Compound	Space group	Method	Remark	net magnetic moment μ [Bohr magnetons per atom]
ZnRu2O6	P42/mnm	DFT (r2SCAN)	-	0.00
CuRuCo4Ni4	P2/m	DFT (r2SCAN)	-	1.09
Pr2OS2	P21/c	r2SCAN+rVV10	4f moments left out	0.00
SrGd2O4	Pnma	DFT (r2SCAN)	-	0.00